First-principles data

Calculations on strontium gadolinium bismuth oxide (Sr₂GdBiO₆) (space group P2₁/c) (calculated at 600 K) with r2SCAN yield a cubic force at classical thermal amplitudes (% of harmonic) of 23, a % of heat-carrying phonon scattering from 4ph processes of 19 and a wave-like tunneling share of κ_L in percent of 31. Calculations on KAlH4P4O14 (space group P-1) (at 300 K) with r²SCAN+rVV10 yield a cubic force at classical thermal amplitudes (% of harmonic) of 14. Calculations on LaNbO4 (space group P2/c) (at 600 K) with r2SCAN yield a cubic force at classical thermal amplitudes (% of harmonic) of 20, a % of heat-carrying phonon scattering from 4ph processes of 10 and a wave-like tunneling share of κ_L in percent of 19. With r2SCAN, we obtain for scheelite hafnium germanate (calculated at 600 K) a cubic force at classical thermal amplitudes (% of harmonic) of 17, a % of heat-carrying phonon scattering from 4ph processes of 4 and a wave-like tunneling share of κ_L in percent of 9.